As2 Fe1 Ni1 (space group P21/m, no. 11); r²SCAN; largest atomic moment: 2.19 μB; magnetisation: 0.00 T; size of the spin polarisation at Fermi level: 0.0 %; lead of parallel spins over the best other order: -61 meV per magnetic atom